First-principles data

Q: What does r²SCAN give for AgPdF4 [C2/m, monoclinic]?
A: The magnetic moment is 0.00 μB/formula unit.

Q: What does GGA-PBE give for Re2FeCo20B6 [Fm-3m, cubic] (remark: another spin order may be lower)?
A: The magnetic moment is 19.75 μB/formula unit.